First-principles data

Crystal & Space group & Case & Functional & Remark & Result & measured \\
\hline
La2AgAu4Ga3 & P-4m2 & - & r2SCAN & - & energy above hull (E_hull) 44 meV/atom; cohesive energy Ec 3.95 eV per atom; electronic density of states at the Fermi level N(EF) 0.50 per eV per atom; bare linear specific-heat coefficient γb 11.8 mJ/(mol K²); ρ 10.77 g/cm^3; DFT+SOC formation energy -0.679 eV per atom & - \\
RbBO2 & R-3c & - & r2SCAN & - & entropy of lattice vibrations at 50 K 14.0 J/(mol K); entropy of lattice vibrations at 100 K 36.8 J/(mol K); entropy of lattice vibrations at 200 K 70.0 J/(mol K); entropy of lattice vibrations at 298 K 94.4 J/(mol K); entropy of lattice vibrations at 600 K 147.2 J/(mol K); entropy of lattice vibrations at 1000 K 192.8 J/(mol K) & standard entropy = 94.3 J/(mol K) (298 K) \\
Ba₂BiVO₆ & Cmc2₁ & - & r2SCAN & - & entropy of lattice vibrations at 50 K 41 J/(mol K); entropy of lattice vibrations at 100 K 101 J/(mol K); entropy of lattice vibrations at 200 K 201 J/(mol K); entropy of lattice vibrations at 298 K 277 J/(mol K); entropy of lattice vibrations at 600 K 431 J/(mol K); entropy of lattice vibrations at 1000 K 553 J/(mol K) & - \\
La3HfSb5 & P63/mcm & - & r2SCAN+rVV10 & - & energy above hull (E_hull) 0.0 meV/atom; cohesive energy Ec 4.92 eV per atom; electronic density of states at the Fermi level N(EF) 0.31 per eV per atom; bare linear specific-heat coefficient γb 6.48 mJ/(mol K²); ρ 7.85 g/cm^3; DFT+SOC formation energy -1.224 eV per atom & - \\
BaBe2N2 & I4/mcm & - & PET-OMAD-S (machine-learned potential) & - & S at 298.15 K 88.55 J/(mol K) & - \\
Ti2Ge3Si & C2221 & - & r2SCAN & - & constant-volume heat capacity at 50 K 25.2 J/(mol K); constant-volume heat capacity at 100 K 78.0 J/(mol K); constant-volume heat capacity at 200 K 123.6 J/(mol K); constant-volume heat capacity at 298 K 136.8 J/(mol K); constant-volume heat capacity at 600 K 146.4 J/(mol K); constant-volume heat capacity at 1000 K 148.2 J/(mol K) & - \\
amorphous Al58Mg21Ti21 oxide & - & - & r2SCAN+rVV10 & a learned potential made the glass & vibrational entropy at 300 K 1.77 k_B per atom; zero-point energy (ZPE) 84.4 meV/atom & - \\
Li13Cr3Mn2Si10HF10 & P4mm & - & r2SCAN, harmonic, at constant volume & - & r2SCAN harmonic phonon heat capacity at 298 K 784 J/(mol K) & - \\
Ag₂GaSn & P2₁/m & - & r2SCAN & - & energy above hull (E_hull) 95 meV/atom; cohesive energy Ec 2.87 eV per atom; electronic density of states at the Fermi level N(EF) 0.30 per eV per atom; bare linear specific-heat coefficient γb 2.84 mJ/(mol K²); ρ 8.28 g/cm^3; DFT+SOC formation energy 0.086 eV per atom & - \\
Y5RhIr4 & P4/mmm & - & r2SCAN & - & energy above hull (E_hull) 6 meV/atom; cohesive energy Ec 6.32 eV per atom; electronic density of states at the Fermi level N(EF) 0.26 per eV per atom; bare linear specific-heat coefficient γb 6.2 mJ/(mol K²); ρ 10.96 g/cm^3; atomisation energy per atom including spin-orbit effects 5.99 eV per atom & - \\
Mg₂TaN₃ & C2/c & - & r2SCAN & - & constant-volume heat capacity at 50 K 10.2 J/(mol K); constant-volume heat capacity at 100 K 34.2 J/(mol K); constant-volume heat capacity at 200 K 80.4 J/(mol K); constant-volume heat capacity at 298 K 107.4 J/(mol K); constant-volume heat capacity at 600 K 136.2 J/(mol K); constant-volume heat capacity at 1000 K 144.6 J/(mol K) & - \\
Mo3Al4B2 & P2/c & - & PET-OMat, harmonic, on a structure that the potential relaxed and DFT didn't & - & ω_upper/ω_lower of the lowest phonon gap (MLIP, 1 if none) 1; zero-point vibrational energy (ZPVE) from a machine-learning interatomic potential 58.5 meV/atom; vibrational entropy at 298 K from a machine-learning potential 180.9 J/(mol K) & - \\
IrCo₇Ni₂(100) surface & C2/m & slab thickness = 6.2 Å & PBEsol+DMFT & - & linear specific heat coefficient γ 255.2 mJ/(mol K²) & - \\
AlSiCN & P3m1 & - & PET-OMAD-S (machine-learned potential) & - & S at 298.15 K 39.512 J/(mol K) & - \\
MgCoRh₂N & P4/mmm & - & r2SCAN & - & energy above hull (E_hull) 144 meV/atom; cohesive energy Ec 4.60 eV per atom; electronic density of states at the Fermi level N(EF) 0.55 per eV per atom; bare linear specific-heat coefficient γb 6.50 mJ/(mol K²); ρ 8.09 g/cm^3 & - \\
NiAu₂CuIn₂ & P3m1 & - & PBEsol+DMFT & - & linear specific heat coefficient γ 4.902 mJ/(mol K²) & - \\
La2GaGe3 & Fmmm & - & r2SCAN & - & energy above hull (E_hull) 56 meV/atom; cohesive energy Ec 4.48 eV per atom; electronic density of states at the Fermi level N(EF) 0.45 per eV per atom; bare linear specific-heat coefficient γb 6.30 mJ/(mol K²); ρ 6.56 g/cm^3 & - \\
Ca₃Bi₂Sb & P6₃/mcm & - & r2SCAN+rVV10 & - & energy above hull (E_hull) 11 meV/atom; cohesive energy Ec 3.41 eV per atom; electronic density of states at the Fermi level N(EF) 0.27 per eV per atom; bare linear specific-heat coefficient γb 3.78 mJ/(mol K²); ρ 5.45 g/cm^3; DFT+SOC formation energy -0.978 eV per atom & - \\
Sr3LaSe4 & Cmmm & - & r2SCAN+rVV10 & - & energy above hull (E_hull) 38 meV/atom; cohesive energy Ec 4.93 eV per atom; electronic density of states at the Fermi level N(EF) 0.27 per eV per atom; bare linear specific-heat coefficient γb 5.20 mJ/(mol K²); ρ 5.04 g/cm^3 & - \\
Ce₄Y₁₁S₂₂ & C2/m & - & r2SCAN & - & energy above hull (E_hull) 0.0 meV/atom; cohesive energy Ec 5.84 eV per atom; electronic density of states at the Fermi level N(EF) 0.11 per eV per atom; bare linear specific-heat coefficient γb 9.2 mJ/(mol K²); ρ 4.17 g/cm^3 & - \\
MgNb₂Ru₃ & P4/mmm & - & r2SCAN & - & energy above hull (E_hull) 0.0 meV/atom; cohesive energy Ec 5.94 eV per atom; electronic density of states at the Fermi level N(EF) 0.26 per eV per atom; bare linear specific-heat coefficient γb 3.72 mJ/(mol K²); ρ 9.08 g/cm^3 & - \\
Ag₅AsO₆ & C2/m & - & r2SCAN & - & energy above hull (E_hull) 72 meV/atom; cohesive energy Ec 3.34 eV per atom; electronic density of states at the Fermi level N(EF) 0.42 per eV per atom; bare linear specific-heat coefficient γb 11.9 mJ/(mol K²); ρ 7.77 g/cm^3 & - \\
MgAg₂Te₂ & P-3m1 & - & PBEsol & - & S at 298.15 K 229.20 J/(mol K) & - \\
perovskite PrRhO₃ & - & - & r2SCAN & - & entropy of lattice vibrations at 50 K 6.5 J/(mol K); entropy of lattice vibrations at 100 K 26.0 J/(mol K); entropy of lattice vibrations at 200 K 67.5 J/(mol K); entropy of lattice vibrations at 298 K 103.5 J/(mol K); entropy of lattice vibrations at 600 K 180.0 J/(mol K); entropy of lattice vibrations at 1000 K 241.0 J/(mol K) & - \\
ZnZr₈N₄ & I4/m & - & r2SCAN & - & energy above hull (E_hull) 75 meV/atom; cohesive energy Ec 6.34 eV per atom; electronic density of states at the Fermi level N(EF) 0.59 per eV per atom; bare linear specific-heat coefficient γb 18.1 mJ/(mol K²); ρ 6.71 g/cm^3 & - \\
TiNb₃ & P4/mmm & - & r2SCAN & - & energy above hull (E_hull) 41 meV/atom; cohesive energy Ec 5.95 eV per atom; electronic density of states at the Fermi level N(EF) 1.47 per eV per atom; bare linear specific-heat coefficient γb 13.88 mJ/(mol K²); ρ 7.59 g/cm^3 & Ti0.25Nb0.75 (alloy, Im-3m): Sommerfeld coefficient = 10.4 mJ/(mol K²) (normal state, low-temperature specific heat) \\
Ti3V & Cmcm & - & r2SCAN & - & energy above hull (E_hull) 2 meV/atom; cohesive energy Ec 4.69 eV per atom; electronic density of states at the Fermi level N(EF) 0.95 per eV per atom; bare linear specific-heat coefficient γb 8.96 mJ/(mol K²); ρ 4.79 g/cm^3 & - \\
ordered PdSe₁.₅S₀.₅ & C2/m & - & r2SCAN+rVV10 & - & energy above hull (E_hull) 29 meV/atom; cohesive energy Ec 3.64 eV per atom; electronic density of states at the Fermi level N(EF) 0.38 per eV per atom; bare linear specific-heat coefficient γb 2.67 mJ/(mol K²); ρ 6.92 g/cm^3 & - \\
K₂HgSnTe₄ & I-42m & - & PBEsol & - & S at 298.15 K 398.56 J/(mol K) & - \\
Zn₂AuTe₃ & Cc & - & r2SCAN+rVV10 & - & energy above hull (E_hull) 99 meV/atom; cohesive energy Ec 2.73 eV per atom; electronic density of states at the Fermi level N(EF) 0.39 per eV per atom; bare linear specific-heat coefficient γb 5.52 mJ/(mol K²); ρ 6.91 g/cm^3; DFT+SOC formation energy -0.280 eV per atom & - \\
IrBiS & P213 & - & r2SCAN & - & lowest optical phonon frequency at Γ (imaginary shown as negative) 84.79 cm-1; mean linear expansion coefficient α at 300 K 7.365 ×10⁻⁶ K⁻¹; mode-averaged Grüneisen parameter at T = 300 K 1.572; heat capacity at constant pressure (300 K) 69.90 J/(mol K); S at 298.15 K 95.58 J/(mol K) & - \\
Sr₂RhHfO₆ & Fm-3m & - & r2SCAN & - & energy above hull (E_hull) 9 meV/atom; cohesive energy Ec 5.99 eV per atom; electronic density of states at the Fermi level N(EF) 0.33 per eV per atom; bare linear specific-heat coefficient γb 7.7 mJ/(mol K²); ρ 7.12 g/cm^3; DFT+SOC formation energy -2.745 eV per atom & - \\